## W₃Mo₂O₁₅ (11-20) surface (R3c, rhombohedral)
r2SCAN+rVV10 results
CBM depth below vacuum (semi-local functional): 6.26 eV
surface ionization potential (semilocal DFT): 8.97 eV

## hafnium germanate (100) surface (I4₁/amd, tetragonal)
DFT-r2SCAN results
CBM depth below vacuum (semi-local functional): 3.16 eV
surface ionization potential (semilocal DFT): 8.25 eV

## zinc-blende aluminum monophosphide (110) surface (F-43m, cubic)
r2SCAN+rVV10 results
CBM depth below vacuum (semi-local functional): 4.09 eV
surface ionization potential (semilocal DFT): 5.95 eV